MgZrCuAg [F-43m] / HSE06 hybrid DFT / unit-cell volume: 283.8 Å³ / number of atoms in the cell: 16
Cs2InTiCl6 [Immm] / r²SCAN+U+rVV10 / unit-cell volume: 625.0 Å³ / number of formula units Z: 2
Cs3ScV2O8 [P-3m1] / r2SCAN meta-GGA / cell volume: 252.7 Å³ / number of formula units Z: 1
PbZn3SSe3 [P3m1] / HSE06 hybrid DFT / volume of the unit cell (Z = 1): 203.5 Å³ / volume per atom: 25.43 Å³
AlSn [P-6m2] / DFT-LDA / unit cell volume: 47.52 Å³ / number of formula units Z: 1 / volume per atom: 23.76 Å³
sodium niobate [Amm2] / DFT (PBEsol) / conventional cell volume: 123.6 Å³ / number of formula units Z: 2 / volume per atom: 12.36 Å³
Cu17AlP9 [I-4m2] / r2SCAN meta-GGA / unit cell volume: 736.6 Å³ / number of formula units Z: 2
Mg2CdZnO4 [P4mm] / r2SCAN meta-GGA / unit cell volume: 84.84 Å³ / number of formula units Z: 1 / volume per atom: 10.61 Å³
Ti2VRh9 [P-3m1] / r2SCAN meta-GGA / volume of the unit cell (12 atoms): 165.2 Å³ / volume per atom: 13.76 Å³
Mn4FeSiB2 [I4/mcm] / r2SCAN meta-GGA / conventional cell volume (32 atoms): 324.2 Å³
WSiC2 [P-4m2] / DFT-LDA / volume of the unit cell (Z = 1): 45.79 Å³
LaOs2Al2B [P4/mmm] / r2SCAN meta-GGA / unit-cell volume: 101.2 Å³ / number of formula units Z: 1 / volume per atom: 16.86 Å³
cubic cesium silver bismuth bromide / SCAN / unit cell volume (40 atoms): 1439 Å³
V2CSn MAX phase [P63/mmc] / SevenNet-l3i5 (machine-learned potential) / unit cell volume: 109.9 Å³ / number of atoms in the cell: 8
TlBSe3 [Cc] / r2SCAN meta-GGA / volume of the unit cell: 503.2 Å³ / number of atoms in the cell: 20
Ta2Ni4Al3Ge3 [I4/mmm] / HSE06 hybrid DFT / unit-cell volume: 320.7 Å³ / number of formula units Z: 2
AsP3 [Cm] / optB88-vdW / cell volume (Z = 2): 171.4 Å³
Ga4AlSb2As3 [Imm2] / PET-MAD-S 1.6 (machine-learned potential) / unit cell volume: 504.5 Å³ / number of formula units Z: 2 / volume per atom: 25.23 Å³
In [P63/mmc] / r²SCAN+rVV10 / cell volume: 103.4 Å³ / number of atoms in the cell: 4
CaScLi2Ga2 [P-3m1] / r2SCAN meta-GGA / volume of the conventional unit cell: 124.3 Å³ / number of atoms in the cell: 6
Ir2CdAl [P4/mmm] / rev-vdW-DF2 / conventional cell volume: 61.38 Å³ / number of atoms in the cell: 4
BaMg4Si2 [P42/mnm] / r2SCAN meta-GGA / volume of the conventional unit cell (14 atoms): 332.6 Å³ / volume per atom: 23.76 Å³
Cr2Ga [I4/mmm] / SevenNet-l3i5 (machine-learned potential) / unit cell volume: 75.65 Å³ / number of atoms in the cell: 6
Nb5Mo3 [Pmm2] / HSE06 hybrid DFT / unit cell volume (8 atoms): 134.0 Å³